Calculated properties

Mg2Hf3Ag2 (space group Cmmm) by r2SCAN => avg. Bader charge (Mg) 1.03 e, avg. Bader charge (Hf) 0.42 e, avg. Bader charge (Ag) -1.66 e
O7 P2 Pd1 Sr1 (space group Imma, no. 74) by r2SCAN => elastic constant C44 46.1 GPa, elastic constant C55 26.3 GPa, elastic constant C66 19.2 GPa
calcium selenogallate (space group I422, no. 97), Se-site vacancy (VSe) by DD-RSH-CAM (remark: further charges may be stable) => charge-state transition level (+2/0) referenced to the VBM 1.31 eV, charge-state transition level (+2/0) under the CBM 1.81 eV, charge-state transition level (0/-2) referenced to the VBM 2.54 eV, charge-state transition level (0/-2) under the CBM 0.58 eV
N1 Sc2 Si2 Y2 (space group I4/mmm, no. 139) by r2SCAN => Y 4d orbital occupancy per atom 1.9, band center ε_4d − EF of occupied Y states -2.47 eV, Sc 3d orbital occupancy per atom 1.7, band center ε_3d − EF of occupied Sc states -3.02 eV, Si 3p orbital occupancy per atom 3.4, band center ε_3p − EF of occupied Si states -2.34 eV
CrIrAl2 (space group Fm-3m) by r2SCAN => magnetization M 0.81 μ_B/atom
BiGa2S4 (space group P4/nnc), (110) surface, ending in half a plane of Bi over S, from the bulk band edges by HSE06 => surface ionisation energy 5.92 eV
CaAg4Ga2 intermetallic (space group R-3m, no. 166) by r2SCAN => shortest Ag–Ga bond length 2.64 Å, shortest Ca–Ga bond length 3.20 Å
ScTiCuZn intermetallic (space group F-43m, no. 216) by r2SCAN => abs. cross section per particle volume (small sphere in water, 400–700 nm) 21 μm²/μm³, abs. cross section per particle volume (small sphere in water, 700–1350 nm) 7.5 μm²/μm³
Mg2 S1 Te1 (space group P3m1, no. 156), F on the S site (FS) by r2SCAN+rVV10 with HSE06 band edges => spectral width of the emission at room temperature (h⁺ capture, initial q = 0) 0.57 eV
skutterudite rhodium triantimonide by vdW-DF2 => single-crystal elastic constant C33 129 GPa, single-crystal elastic constant C44 36.9 GPa, single-crystal elastic constant C66 36.9 GPa
FeIr3 intermetallic (space group P2/m, no. 10) by r2SCAN+rVV10 => mean density of states in a window of roughly ±0.4 eV centred on EF 0.808 states/eV per atom, maximum local spin moment 3.256 μ_B
Ge1 Li2 Ra1 Se4 (space group I-42m, no. 121), +1.6% biaxial strain in (001), no Poisson relaxation by PET-MAD-S 1.6 (machine-learned potential) => lowest zone-center optical phonon frequency (negative if imaginary) 52.90 cm⁻¹